Computed values

According to DFT (r2SCAN), V2PdPt5 (Pbam) has a ⟨q_Bader⟩(V) of 1.39 e, a ⟨q_Bader⟩(Pd) of -0.20 e and a ⟨q_Bader⟩(Pt) of -0.51 e.